DFT results

Calculations on hexagonal BaMg₃Te (space group P6̄m2) (wavelength: 532, thickness: 10) with PBEsol, from the optical spectrum yield a plasma energy of the free electrons of 2.10 eV.
Calculations on orthorhombic SrCa₃Pt (space group Cmmm) with r2SCAN, from the optical spectrum yield a plasma energy of the free electrons of 2.36 eV.
Calculations on ScSn4 (space group Cmcm) (wavelength: 633, thickness: 10) with PBEsol, from the optical spectrum yield a plasma energy of the free electrons of 5.68 eV.
With r2SCAN, from the optical spectrum, we obtain for tetragonal LuNiP (space group I4₁md) a plasma energy of the free electrons of 4.04 eV.
Calculations on orthorhombic V₂B₃ (space group Cmcm) with r2SCAN, from the optical spectrum yield a plasma energy of the free electrons of 4.62 eV.
Calculations on orthorhombic Na₂InPb (space group Pmmm) (wavelength: 633, thickness: 10) with PBEsol, from the optical spectrum yield a plasma energy of the free electrons of 7.31 eV.
With r2SCAN+rVV10, from the optical spectrum, we obtain for hexagonal Cs₄PtAu₃ (space group P6̄m2) a plasma energy of the free electrons of 3.31 eV.
With r2SCAN, from the optical spectrum, we obtain for orthorhombic CaAgZn (space group Pnma) a plasma energy of the free electrons of 5.17 eV.
Calculations on tetragonal Y₂GeSbS₂ (space group P4̄m2) (wavelength: 633, thickness: 10) with PBEsol, from the optical spectrum yield a plasma energy of the free electrons of 5.10 eV.
With r2SCAN+rVV10, from the optical spectrum, we obtain for orthorhombic ScNiSi₃ (space group Cmmm) a plasma energy of the free electrons of 4.22 eV.
With r2SCAN, from the optical spectrum, we obtain for tetragonal ZrNi₂Al₅ (space group I4/mmm) (wavelength: 633, thickness: 10) a plasma energy of the free electrons of 4.20 eV.
Calculations on cubic SrSb₃ (space group Pm3̄m) (wavelength: 532, thickness: 10) with PBEsol, from the optical spectrum yield a plasma energy of the free electrons of 7.07 eV.
With r2SCAN, from the optical spectrum, we obtain for orthorhombic Sr₂Rh₅B₄ (space group Fmmm) a plasma energy of the free electrons of 3.28 eV.
With r2SCAN+rVV10, from the optical spectrum, we obtain for hexagonal SrAu₅ (space group P6/mmm) a plasma energy of the free electrons of 6.19 eV.
With PBEsol, from the optical spectrum, we obtain for cubic Mg₃Ge (space group Fm3̄m) (wavelength: 250, thickness: 10) a plasma energy of the free electrons of 7.18 eV.
With PBE, from the optical spectrum, we obtain for cubic PdCuZn₂ (space group Fm3̄m) (wavelength: 633, thickness: 10) a plasma energy of the free electrons of 8.80 eV.
Calculations on tetragonal LiInI (space group P4/nmm) with r2SCAN+rVV10, from the optical spectrum yield a plasma energy of the free electrons of 4.15 eV.
Calculations on orthorhombic Lu₂NiSn₆ (space group Cmmm) with r2SCAN, from the optical spectrum yield a plasma energy of the free electrons of 4.74 eV.
Calculations on orthorhombic Mg₂Cu (space group Fddd) with r2SCAN+rVV10, from the optical spectrum yield a plasma energy of the free electrons of 5.76 eV.
With r2SCAN+rVV10, from the optical spectrum, we obtain for rhombohedral Hg₃Ge (space group R3̄m) a plasma energy of the free electrons of 6.03 eV.
With r2SCAN, from the optical spectrum, we obtain for hexagonal MgAg₆Sn (space group P6̄m2) a plasma energy of the free electrons of 6.83 eV.
With r2SCAN, from the optical spectrum, we obtain for tetragonal ZnAl (space group P4/mmm) a plasma energy of the free electrons of 12.07 eV.
Calculations on L12 yttrium trialuminide (space group Pm3̄m) with r2SCAN, from the optical spectrum yield a plasma energy of the free electrons of 5.95 eV.
With PBE, from the optical spectrum, we obtain for cubic Ca₂AuIn (space group Fm3̄m) (wavelength: 633, thickness: 10) a plasma energy of the free electrons of 6.12 eV.